Computed values

| Crystal | Space group | System | experimental value | Theory | Remark | Result |
|---|---|---|---|---|---|---|
| Ti8MoBi2 | C2/m | - | - | r2SCAN meta-GGA | - | bulk modulus B 99 GPa |
| Hf4N | Pm-3m, cubic | - | - | HSE06 hybrid DFT | - | theoretical band gap Eg 0.0 eV |
| Cu2CdSnTe3.6Se0.4 | I-42m, tetragonal | random alloy | - | HSE06 hybrid DFT | - | theoretical band gap Eg 0.7 eV |
| a-As–Te–Se–S (27 at.% As, 29 at.% Te, 17 at.% Se and 27 at.% S) | - | - | - | r2SCAN+rVV10 | a learned potential made the glass; this method failed its lab check; its conductivities tend to be low | harmonic Allen-Feldman heat conductivity at 300 K 0.135 W/m·K; thermal diffusivity D at T = 300 K 0.104 mm²/s |
| amorphous Si30Ge20Se31Te19 | - | - | - | r2SCAN+rVV10 | a learned potential made the glass; this method failed its lab check; its conductivities tend to be low | Allen-Feldman thermal conductivity at 600 K 0.162 W/m·K |
| lithiowodginite (LiO8Ta3) | - | point defect Ta_Li | - | DD-RSH-CAM | - | zero-phonon line (ZPL) for hole capture at q = +3 4.54 eV; reorganisation energy λ for hole capture by a centre of charge +3 1.06 eV; mean phonon energy ħω for hole capture at q = +3 85 meV; lower limit of the Huang-Rhys parameter for hole capture at q = +3 12.4; classical energy barrier for hole capture by multiphonon emission at charge +3 2.86 eV; photoluminescence peak energy for radiative recombination of a valence-band hole with the defect in charge state +3 3.48 eV |
| tetragonal lead(II) titanate | - | +2% biaxial strain in the (110) plane | unstrained PbTiO3 (P4mm): thermal conductivity 2 W/(m K) (single crystal) | DFT (PBEsol) | - | lowest zone-centre optic mode frequency (negative when imaginary) 87.52 cm⁻¹; lattice thermal conductivity perpendicular to the c axis at 300 K 4.980 W/m·K |
| ZnSO4·H2O | C2/c | - | - | r2SCAN meta-GGA | - | 2p orbital population per O atom (occupied states) 5.0; centroid of the occupied O 2p PDOS (E_VBM = 0) -3.45 eV |
| Cu2MgO4Ti | Pmn21, orthorhombic | - | - | r2SCAN meta-GGA | - | enthalpy of formation -2.0 eV per atom |
| I-42d CuAlTe2(110) on F-43m CdS(110) | - | - | - | r2SCAN+rVV10 with dielectric-dependent hybrid r2SCAN band edges | this method missed its lab check | conduction band offset Ec(CuAlTe2) − Ec(CdS) 1.43 eV |
| C20H32CdN4O6S2 | P-1 | - | - | r2SCAN+rVV10 | - | shortest N–H distance 1.02 Å; shortest H–C distance 1.08 Å; minimum C–C interatomic distance 1.39 Å; shortest O–S distance 1.46 Å; shortest N–Cd distance 2.32 Å |
| Sc2Pd3Al | P-3m1 | Cd substituting for Al, 1 in 8 | - | r2SCAN+SOC | doubtful: it includes the strain energy of another functional's geometry | substitution energy E_sub 0.7 eV |
| GaO6TaTi | P42nm, tetragonal | - | - | r2SCAN meta-GGA | has imaginary modes | frequency of the most unstable phonon mode -32 cm⁻¹; maximum phonon frequency 848 cm⁻¹ |
| S6Sn3Te2Ti | P3m1, trigonal | neutral point defect V_S (site 5 of 6), 36-atom cell, from the pure elements | - | PET-OMat-S (machine-learned potential) | doubtful: it includes the strain energy of another functional's geometry | E_f 1.2 eV |
| Al5As3Se3 | Pmm2 | - | - | r2SCAN meta-GGA | - | largest longitudinal piezoelectric stress constant 0.15 C/m2; maximum longitudinal piezoelectric strain coefficient 2.1 pC/N; max. piezo charge constant d (shear mode) 5.2 pC/N; abs(dh) 0.6 pC/N; maximum longitudinal g coefficient 26.9 mV m/N; maximum thickness-mode electromechanical coupling coefficient k_t² 0.3 % |
| P2S6Zr | P42/m, tetragonal | - | - | r2SCAN meta-GGA | - | bulk modulus B 25 GPa |
| Ba2CaS2Se2Sn | P2/m, monoclinic | - | - | PBEsol+D3(BJ) | doubtful: it includes the strain energy of another functional's geometry | mixing energy relative to Ba2CaSnSe4 and Ba2CaSnS4 in the P2/m structure 16.22 meV per atom |
| PtSe6SnV | Cm, monoclinic | spins alternating (010) planes | - | HSE06+D3(BJ) | - | largest atomic spin magnetic moment 1.848 μ_B |
| AlTaO4 | Pnc2 | holes | - | r2SCAN + SOC | - | thermopower at 300 K for a doping level of 1e+18 cm⁻³ 631 μV K⁻¹; thermopower at 300 K for a doping level of 1e+19 cm⁻³ 434 μV K⁻¹; thermopower at 300 K for a doping level of 1e+20 cm⁻³ 241 μV K⁻¹; thermopower at 300 K for a doping level of 1e+21 cm⁻³ 83 μV K⁻¹ |
| SbScSe3 | R3m, rhombohedral | at 300 K | - | r2SCAN+rVV10 | - | single-grain lattice thermal conductivity κl (a axis, 100 nm grain) 2.8 W/m·K; lattice contribution to the thermal conductivity along b within one grain of size 100 nm 2.8 W/m·K; κL along c in a single 100 nm grain 0.54 W/m·K |
| NaCl-type calcium monoselenide | - | point defect F_Se | - | DD-RSH-CAM | - | (+/0) level relative to the valence band maximum 3.21 eV; (+/0) level's depth below the conduction band minimum 0.39 eV |
| Ba5B4TeO14 | P4/mnc | - | - | r2SCAN shifted to the HSE06 gap | - | static index of refraction (electronic only) 1.77; optical dielectric constant 3.15; RI at 589 nm 1.79; long-wavelength birefringence 0.039; birefringence value (Δn) at λ = 589 nm 0.042; reciprocal dispersive power 53 |
| HfTiSi | P4/nmm | - | - | HSE06 hybrid DFT | without LO-TO splitting | highest phonon wavenumber at q = 0 (without LO–TO splitting) 365 cm⁻¹ |
| B2Fe7Sc3 | R-3m, rhombohedral | - | - | r2SCAN meta-GGA | - | enthalpy of formation -0.3 eV per atom |